Within r2SCAN+U, a (100)-oriented surface of orthorhombic SrV3O7 (Pnma, no. 62) (outermost layer 2 O, subsurface O) is found to have a filled surface states above valence top of 0.34 eV and a tensile surface stress averaged over directions of 0.1 N/m.